We ran r²SCAN on Zr6FeSn2 (P-62m, hexagonal) and found that its net moment per formula unit is 0.00 μB.
When La3BiO6 (Ia-3, cubic) is calculated with r²SCAN, the magnetic moment is 0.00 μB/formula unit.
When LaSc3TaCN4 (C2/m, monoclinic) is calculated with r²SCAN, the total spin moment is 0.00 μB per formula unit.
We ran HSE06 on SrLaTa2O3N3 (Cm, monoclinic) and found that its total spin moment is 0.00 μB/formula unit.
When cubic perovskite BaVO3 is calculated with r²SCAN, the magnetic moment per formula unit is 1.0 μB.
We ran r2SCAN+rVV10 on In2SnTe (I-42d, tetragonal) and found that its total magnetic moment is 0.00 μB per formula unit.
We ran r2SCAN+D4 on Cu4P6N12O (I-43m) (remark: another spin order may be lower) and found that its magnetic moment is 3.99 μB per formula unit.
When TaNbO2F6 (C2, monoclinic) is calculated with r2SCAN+rVV10, the magnetic moment per formula unit is 0.00 μB.
We ran r2SCAN+rVV10 on Re3Se2Br5 (R3, rhombohedral) and found that its magnetic moment is 0.00 μB per formula unit.
We ran PBE on Fe4CoPt3 (I4/mmm, tetragonal) and found that its magnetic moment is 13.91 μB per formula unit.
We ran HISS on InRuCo2C (Cmmm, orthorhombic) (remark: another spin order may be lower) and found that its magnetic moment is 2.71 μB/formula unit.
When AlNbO4 (I4_1md, tetragonal) is calculated with r²SCAN, the magnetic moment is 0.00 μB per formula unit.
When Zn8SnSi7Sb4As12 (P1) is calculated with r2SCANh, the net magnetic moment is 0.00 μB per formula unit.
When Sr2MnO3 (C2/m, monoclinic) is calculated with HSE06 (remark: another spin order may be lower), the magnetic moment is 3.44 μB per formula unit.
We ran r²SCAN on VFeCoGa (F-43m) and found that its total magnetic moment per formula unit is 0.00 μB.
When Mn2Co5P (P4/mmm, tetragonal) is calculated with r²SCAN, the net moment is 15.07 μB/formula unit.
We ran PBE on Mn2AuPd (Pmmm, orthorhombic) and found that its magnetic moment is 0.00 μB per formula unit.
We ran r2SCAN+rVV10 on Ba8GaN2 (C2/m, monoclinic) and found that its total magnetic moment is 0.00 μB/formula unit.
When Cs6In2Pb3Sn4 (P1) is calculated with r²SCAN, the magnetic moment per formula unit is 0.00 μB.
We ran TM on NdSBr (P21/c) (remark: other calculations of this phase find no net moment) and found that its total spin moment per formula unit is 3.0 μB.
When Rb4Th3O8 (R-3m, rhombohedral) is calculated with PBE, the net magnetic moment per formula unit is 0.00 μB.
When BaPoO3 (R-3c, rhombohedral) is calculated with HSE06, the total magnetic moment is 0.00 μB per formula unit.
We ran r²SCAN on alpha-MnS (Fm-3m) and found that its net magnetic moment is 0.00 μB per formula unit.
When NiFeSb2O8 (Cmmm, orthorhombic) is calculated with PBEsol (remark: another spin order may be lower), the net magnetic moment per formula unit is 3.56 μB.
We ran r2SCANh on NbMoO4 (I4_1md, tetragonal) and found that its net moment is 0.00 μB/formula unit.
When TaI2ClF6 (Cc, monoclinic) is calculated with rev-vdW-DF2, the total magnetic moment is 0.00 μB per formula unit.
When LaIrCoO6 (P312) is calculated with LDA+SOC (remark: other calculations of this phase find no net moment), the total magnetic moment per formula unit is 1.19 μB.
When Mg5Tl3 (P6_3/mcm, hexagonal) is calculated with r²SCAN, the net moment is 0.00 μB/formula unit.
We ran HSE06 on BaCaCrF7 (P2/c, monoclinic) and found that its magnetic moment is 3.0 μB per formula unit.
We ran r2SCAN+rVV10 on KCuTe (P6_3/mmc, hexagonal) and found that its total magnetic moment is 0.00 μB/formula unit.
When Pt4Ni4Ga (I4/mmm, tetragonal) is calculated with WC, the magnetic moment is 1.68 μB per formula unit.
When Cu3Co4Ge2 (P-3m1, trigonal) is calculated with HSE06 (remark: another spin order may be lower), the net moment is 7.61 μB per formula unit.